compound  space group  method  result
AuAg₃S₂  No. 12  r2SCAN+rVV10  cell volume V 262.2 Å³; number of formula units Z 2
PdBi₃Y₁₂Se₈  No. 12  r2SCAN+rVV10  cell volume V 1225 Å³; number of formula units Z 2
SnMg₂GeO₆  No. 146  MACE-MPA-0 (machine-learned potential)  cell volume V (hexagonal axes) 320.6 Å³; number of formula units Z 3
La3Th2N4H  Immm  DFT (r2SCAN)  cell volume V (Z = 2) 358.4 Å³; volume per atom 17.92 Å³
SnBa₃O₄  No. 139  optB88-vdW  cell volume V (Z = 2) 325.3 Å³
Ba₃P₁₄  No. 6  r2SCAN+rVV10  cell volume V (17 atoms) 452.2 Å³
CsRb2KF4  Imm2  PBE0  cell volume V 388.9 Å³; number of atoms in the cell 16
SnNb₂Pb₃O₉  No. 8  DFT (r2SCAN)  cell volume V 456.0 Å³; number of formula units Z 2